| compound | symmetry | system | functional | result |
|---|---|---|---|---|
| 2H-WS2 | P63/mmc | W on S's site | r2SCAN+rVV10 with HSE06 band edges | zero-phonon line (ZPL) for electron capture at q = +1 0.85 eV; dFC (electron capture, initial charge state +1) 0.06 eV; emission peak energy for radiative electron capture in charge state +1 0.79 eV; emission linewidth at 300 K for electron capture by the +1 charge state 0.13 eV |
| hexagonal TeZn | P63mc | antimony substituting for tellurium, Wyckoff position 2b at (1/3, 2/3, 0.47) | r2SCAN+rVV10 with HSE06 band edges | zero-phonon line (ZPL) for electron capture at q = 0 1.86 eV; dFC (electron capture, initial charge state 0) 0.13 eV; mean energy of the phonons coupled to electron capture by a center of charge 0 22 meV; lower bound on the Huang–Rhys factor S for electron capture in charge state 0 5.7; classical barrier for nonradiative electron capture in the 0 charge state 6.02 eV; emission peak energy for radiative electron capture in charge state 0 1.74 eV |